Simulation summary

crystal, symmetry, functional, result
CuCd2InSe4, Cm, hybrid DFT (HSE06), volume of the unit cell (Z = 2) 431.0 Å³
CuInS2, C2/m, DFT-PBE, volume of the conventional unit cell (Z = 2) 146.3 Å³; volume per atom 18.28 Å³
Zr3Cu4Ga4, Immm, DFT (r2SCAN), volume of the unit cell (22 atoms) 347.2 Å³
Ca5P3F, P6_3/mcm, DFT (r2SCAN), conventional cell volume 382.5 Å³; number of atoms in the cell 18; volume per atom 21.25 Å³
1T-VTe2, P-3m1, DFT (LDA), unit-cell volume 71.25 Å³; number of atoms in the cell 3
BaWF8, P4_2/mbc, DFT (r2SCAN), unit cell volume (80 atoms) 1048 Å³
CrTiSi3C5, P3m1, CHGNet 0.3.0 (machine-learned potential), unit-cell volume (10 atoms) 109.3 Å³; volume per atom 10.93 Å³
InAl3O6, R3, DFT (r2SCAN), unit cell volume (hexagonal axes) 282.5 Å³; number of formula units Z 3
Zr8Au4C3, R-3m, DFT (r2SCAN), volume of the unit cell (hexagonal axes) 822.6 Å³; number of atoms in the cell 45
RaBa4Nb2O9, I4mm, DFT (r2SCAN), volume of the conventional unit cell 544.6 Å³; number of formula units Z 2; volume per atom 17.02 Å³
Al2Ga2PAs3, Pmm2, DFT (r2SCAN), cell volume 177.6 Å³; number of formula units Z 1
C14 ScFe2, P6_3/mmc, rVV10, conventional cell volume 168.5 Å³; number of formula units Z 4